Computed values

Ca4TiN4 (P-1) was studied in r2SCAN, where its elastic modulus c11 equals 177 GPa, its elastic modulus c12 equals 64.6 GPa, its elastic modulus c13 equals 59.6 GPa, its elastic modulus c22 equals 176 GPa, its elastic modulus c23 equals 65.6 GPa and its elastic modulus c33 equals 150 GPa.
Within r2SCAN, Sc3MgZn8 (P3m1) is found to have an elastic modulus c11 of 164 GPa, an elastic modulus c12 of 52.1 GPa, an elastic modulus c13 of 45.8 GPa, an elastic modulus c33 of 173 GPa, an elastic modulus c44 of 56.9 GPa and an elastic modulus c14 of 8.1 GPa.
Mg3FeSi2O8 (P21/c) was studied in r2SCAN+U, where its elastic modulus c11 equals 319 GPa, its elastic modulus c12 equals 77.2 GPa, its elastic modulus c13 equals 79.0 GPa, its elastic modulus c22 equals 201 GPa, its elastic modulus c23 equals 78.7 GPa and its elastic modulus c33 equals 232 GPa.
Within r2SCAN, ScPdPtSn (F-43m) is found to have an elastic modulus c11 of 164 GPa, an elastic modulus c12 of 143 GPa and an elastic modulus c44 of 61.6 GPa.
Within r2SCAN, Y2Pd5Au5 (C2/m) is found to have an elastic modulus c44 of 48.8 GPa, an elastic modulus c55 of 49.6 GPa, an elastic modulus c66 of 61.4 GPa, an elastic modulus c15 of 2.1 GPa, an elastic modulus c25 of -4.6 GPa and an elastic modulus c35 of 0.9 GPa.
C7H3CdNO4 (P21/c) was studied in r2SCAN+rVV10, where its elastic modulus c44 equals 8.1 GPa, its elastic modulus c55 equals 7.2 GPa, its elastic modulus c66 equals 23.7 GPa, its elastic modulus c15 equals -7.1 GPa, its elastic modulus c25 equals -4.3 GPa and its elastic modulus c35 equals -2.5 GPa.
Within r2SCAN, RhV4S8 (P-1) is found to have an elastic modulus c24 of -3.1 GPa, an elastic modulus c25 of 2.7 GPa, an elastic modulus c26 of 1.7 GPa, an elastic modulus c34 of 16.4 GPa, an elastic modulus c35 of 3.3 GPa and an elastic modulus c36 of 2.7 GPa.
IO3 (P-1) was studied in r2SCAN+rVV10, where its elastic modulus c45 equals 2.8 GPa, its elastic modulus c46 equals -3.0 GPa and its elastic modulus c56 equals 2.5 GPa.